Computed values

AgCoP (silver cobalt phosphide) [P4/nmm] / PET-OMat-S (machine-learned potential) / elastic constant C44: 24.71 GPa / Poisson's ratio (Voigt–Reuss–Hill average): 0.398 / polycrystalline P-wave velocity: 4.361 km/s / polycrystalline shear wave velocity: 1.794 km/s / Debye temperature from elastic constants: 250.2 K
Ni2Au [P-3m1] / SevenNet-l3i5 (machine-learned potential) / elastic constant C44: 46.49 GPa / maximum zone-centre phonon frequency ω_max of the modelled cell: 272.6 1/cm / Poisson's ratio (Voigt–Reuss–Hill average): 0.361 / polycrystalline P-wave velocity: 4.096 km/s / polycrystalline shear wave velocity: 1.909 km/s / Debye temperature from elastic constants: 266.5 K
Lu2SbTe [R3m] / PET-MAD-S 1.6 (machine-learned potential) / elastic constant C44: 51.84 GPa / Poisson's ratio (Voigt–Reuss–Hill average): 0.256 / polycrystalline P-wave velocity: 3.616 km/s / polycrystalline shear wave velocity: 2.072 km/s / Debye temperature from elastic constants: 226.5 K
ordered Ga2.5Al0.5As2Bi [P3m1] / PBEsol / elastic constant C44: 23.23 GPa / Poisson's ratio (Voigt–Reuss–Hill average): 0.296 / polycrystalline P-wave velocity: 3.949 km/s / polycrystalline shear wave velocity: 2.126 km/s / Debye temperature from elastic constants: 240.1 K
CaAg2Zn2 [I4/mmm] / SevenNet-l3i5 (machine-learned potential) / elastic constant C44: 18.40 GPa / Poisson's ratio (Voigt–Reuss–Hill average): 0.420 / polycrystalline P-wave velocity: 3.478 km/s / polycrystalline shear wave velocity: 1.290 km/s / Debye temperature from elastic constants: 158.5 K
V2Cr2GaSnC2 [P-3m1], superlattice with 2/2 periodicity / PET-OMat-S (machine-learned potential) / elastic constant C44: 75.55 GPa / Poisson's ratio (Voigt–Reuss–Hill average): 0.261 / polycrystalline P-wave velocity: 5.988 km/s / polycrystalline shear wave velocity: 3.406 km/s / Debye temperature from elastic constants: 486.2 K
GdAgAl4Ge2 (gadolinium silver aluminum germanide) [R-3m] / SevenNet-l3i5 (machine-learned potential) / elastic constant C44: 17.35 GPa / Poisson's ratio (Voigt–Reuss–Hill average): 0.401 / polycrystalline P-wave velocity: 4.500 km/s / polycrystalline shear wave velocity: 1.829 km/s / Debye temperature from elastic constants: 225.8 K
Nb-Fe-Ir compound NbFeIr2 [P4/mmm] / MACE-MPA-0 (machine-learned potential) / elastic constant C44: 150.5 GPa / Poisson's ratio (Voigt–Reuss–Hill average): 0.282 / polycrystalline P-wave velocity: 5.525 km/s / polycrystalline shear wave velocity: 3.046 km/s / Debye temperature from elastic constants: 414.7 K
Ti-Pd-Zn compound TiPdZn2 [F-43m] / PBEsol / elastic constant C44: 87.37 GPa / polarization-averaged intraband plasma energy: 2.986 eV / ⟨ρλ⟩ (orientational average): 19.34 10⁻¹⁶ Ω m² / Poisson's ratio (Voigt–Reuss–Hill average): 0.385
YNi2Zn [P63/mmc] / SevenNet-0 (machine-learned potential) / elastic constant C44: 36.50 GPa / Poisson's ratio (Voigt–Reuss–Hill average): 0.369 / polycrystalline P-wave velocity: 4.462 km/s / polycrystalline shear wave velocity: 2.030 km/s / Debye temperature from elastic constants: 268.8 K
HfZrCSe [R3m] / SevenNet-0 (machine-learned potential) / elastic constant C44: 50.47 GPa / Poisson's ratio (Voigt–Reuss–Hill average): 0.298 / polycrystalline P-wave velocity: 4.970 km/s / polycrystalline shear wave velocity: 2.668 km/s / Debye temperature from elastic constants: 349.6 K
Sc2PbHfO6 (scandium lead hafnium oxide) [R3] / SevenNet-0 (machine-learned potential) / elastic constant C44: 50.10 GPa / Poisson's ratio (Voigt–Reuss–Hill average): 0.321 / polycrystalline P-wave velocity: 5.444 km/s / polycrystalline shear wave velocity: 2.794 km/s / Debye temperature from elastic constants: 392.8 K